KCo2S2 (I4/mmm) by DFT-r2SCAN => electrons per atom (filled shells, K 3p) 6.0, band centre from the Fermi level (filled shells, K 3p) -14.63 eV, electrons per atom (filled shells, Co 3d) 7.6, band centre from the Fermi level (filled shells, Co 3d) -2.60 eV, electrons per atom (filled shells, S 3p) 5.0, band centre from the Fermi level (filled shells, S 3p) -4.13 eV
Zn15Hf16RuO48 (P1) by DFT-HSE06 => theoretical band gap with spin-orbit coupling 2.81 eV, density 8.36 g/cm³, energy above competing phases 92 meV/atom
defect chalcopyrite ZnGa2Te4 (I-4) by ensemble Monte Carlo (on r²SCAN's valleys corrected by HSE06) => fall of the electrons' velocity between the field of its maximum and twice that field 14 %, maximum drift velocity of electrons 0.52 10⁷ cm/s, field at which electrons reach 90% of their maximum velocity 43 kV/cm, electron mobility along the field by Monte Carlo 180 cm²/(V s), mean energy of electrons at 20 kV/cm 0.063 eV, mean velocity of electrons over their first 50 nm at 20 kV/cm 0.28 10⁷ cm/s
YCoHfN3 (Pnma) by DFT-r2SCAN (remark: the magnetic order is undecided) => net moment 0.17 μB/atom
CoPtNi6Si8 (Pm), -3% equibiaxial strain in (001), other strain components zero by DFT (LDA) => density of states within about 0.4 eV of the Fermi level 0.261 states/eV per atom
Sc8GaTe3 (Pm) by DFT-r2SCAN => states at Fermi level with spin-orbit coupling 0.65 per eV per atom
SrCo4In2Ge4 (I-42m) by r²SCAN shifted to the HSE06 gap => theoretical onset above band gap 0.23 eV, onset of direct absorption at 10 per μm 0.82 eV, direct absorption at 589 nm 65 per μm, efficiency of an ideal solar cell 0.5 μm thick by direct absorption 10.4 %
MnGaAlSe4 (I-4) by r²SCAN+rVV10 => net moment 0.00 μB/atom
B2ClBr5 (Pm) by PET-MAD-S 1.6+D3(BJ) (machine-learned potential) => lowest optical phonon at the zone centre (negative if imaginary) 27.39 cm⁻¹
BiSn2S4 (R-3m) by r²SCAN+rVV10 => width of hyperbolic range 0.00 eV, mean interband ε2 from 800 to 2500 nm 5.4
Ti2Te3 (R-3c) by r²SCAN+rVV10 => volume 25.8 Å³/atom
K4H2ClBr (P2/m) by DFT-r2SCAN (remark: without LO-TO splitting) => top optical phonon 618 cm-1
LiMnBiO (Pmma) by r²SCAN+rVV10 => reflectance at 589 nm 48.92 %, refractive index at 589 nm 2.220, extinction coefficient at 589 nm 2.648, refractive index at 193 nm 1.446, extinction coefficient at 193 nm 1.315
gallium nitride channel with an a-Hf0.8Mg0.2O1.8 dielectric by DFT-r2SCAN (remark: a learned potential made the glass) => insulator density 8.25 g/cm³, insulator's optical permittivity 3.93
V2OF5 (P1), at 600 K by r²SCAN+U => lattice thermal conductivity (a) 3.0 W/(m K), lattice thermal conductivity (b) 3.1 W/(m K), lattice thermal conductivity (c) 3.6 W/(m K)
BaYSe2F (P4/mmm) by r²SCAN+rVV10 => electron mass (in the ab plane) 0.26 m_e, electron mass (along c) 1.7 m_e